Computed values

With phonons at Γ and the response to a field (r2SCAN+D4), we obtain for tellurantimony (antimony tritelluride) a relative permittivity ε_r (static, AMSET input) of 152.1 and an effective polar optical phonon energy of 17 meV. Calculations on wurtz-stannite Ag2CdGeS4 (temperature: 600, bands: hse06, carriers: electrons, doping: 19) with phonons at Γ and the response to a field (r2SCAN) yield a relative permittivity ε_r (static, AMSET input) of 9.2 and an effective polar optical phonon energy of 28 meV. Calculations on SiBrCl2 (space group C2/m) with phonons at Γ and the response to a field (r2SCAN+rVV10) yield a relative permittivity ε_r (static, AMSET input) of 3.3 and an effective polar optical phonon energy of 42 meV. Calculations on LiGa6Si (space group R-3m) (temperature: 900, bands: hse06, carriers: holes, doping: 19) with phonons at Γ and the response to a field (r2SCAN+rVV10) yield a relative permittivity ε_r (static, AMSET input) of 24.3 and an effective polar optical phonon energy of 22 meV. Calculations on ordered AgIn0.5Ga0.5S2 (space group I-4) with phonons at Γ and the response to a field (r2SCAN) yield a relative permittivity ε_r (static, AMSET input) of 9.4 and an effective polar optical phonon energy of 35 meV. With phonons at Γ and the response to a field (r2SCAN), we obtain for Cd2GeSiP4 (space group I-4) (temperature: 600, bands: hse06, carriers: holes, doping: 19) a relative permittivity ε_r (static, AMSET input) of 12.7 and an effective polar optical phonon energy of 38 meV. Calculations on Co3RhSn3Ge3Te6 (space group R-3) with phonons at Γ and the response to a field (r2SCAN) yield a relative permittivity ε_r (static, AMSET input) of 31.0 and an effective polar optical phonon energy of 23 meV.